DFT results

compound  space group  functional  unit cell volume [Å³]  number of atoms in the cell
Au  I4/mmm  PBEsol  34.24  2
Ag2InGaSe4  I-4  r2SCAN  423.0  16